First-principles data

| formula | space group | method | H NQR frequency ν_NQR (highest line) [MHz] |
|---|---|---|---|
| K2NaInH6 | Fm-3m | r2SCAN meta-GGA | 0.026 |